LiGaTe2 [I4/mcm] / PET-MAD-S 1.6 (machine-learned potential) / lowest ω_opt(Γ) (< 0 if imaginary): -93.37 1/cm
La2IrBr [R-3m] / r2SCAN+rVV10 / Br quadrupolar coupling magnitude: 15.4 MHz / highest NQR transition frequency for Br: 7.69 MHz